DFT results

r²SCAN run on SnPbAl4O8 (Pm, No. 6) finished: unit cell volume = 198.4 Å³, number of formula units Z = 1, volume per atom = 14.17 Å³
r²SCAN run on TaMn2In (P4/mmm, No. 123) (remark: doubtful) finished: unit-cell volume (4 atoms) = 67.30 Å³, volume per atom = 16.82 Å³
r²SCAN run on LaAlTeO6 (P312, No. 149) finished: conventional cell volume = 116.6 Å³, number of formula units Z = 1
AM05 run on Ca3N2 (tricalcium dinitride) (P-3m1, No. 164) finished: volume of the unit cell (5 atoms) = 85.29 Å³, volume per atom = 17.06 Å³